Calculated properties

[r2SCAN+rVV10] Ni5SbSe2 in I4/mmm: CIE L* = 82, CIELAB red-green coordinate a* = -4, b* = 13, CIE 1976 a,b chroma = 14
[r2SCAN meta-GGA] HfZr6Zn2 in P-1, No. 2: CIE L* = 81, CIELAB red-green coordinate a* = 2, b* = 1, CIE 1976 a,b chroma = 2
[r2SCAN meta-GGA] Li5Pd6Ge in Cmmm: CIE L* = 83, CIELAB red-green coordinate a* = 0.00, b* = 4, CIE 1976 a,b chroma = 4
[r2SCAN meta-GGA] Zr2CoAg in P4/mmm: CIE L* = 75, CIELAB red-green coordinate a* = -1, b* = 8, CIE 1976 a,b chroma = 8
[r2SCAN meta-GGA] Ca2Ag2In3 in C2/m, No. 12: CIE L* = 84, CIELAB red-green coordinate a* = -1, b* = 3, CIE 1976 a,b chroma = 3
[r2SCAN meta-GGA] CaPtAu2 in P4/mmm: CIE L* = 81, CIELAB red-green coordinate a* = 6, b* = 5, CIE 1976 a,b chroma = 8
[r2SCAN meta-GGA] TiPd2Cu in Pmmn: CIE L* = 79, CIELAB red-green coordinate a* = 1, b* = 3, CIE 1976 a,b chroma = 3
[r2SCAN meta-GGA] Sc3NiPd2Al3 in P-62m, No. 189: CIE L* = 78, CIELAB red-green coordinate a* = 1, b* = -2, CIE 1976 a,b chroma = 2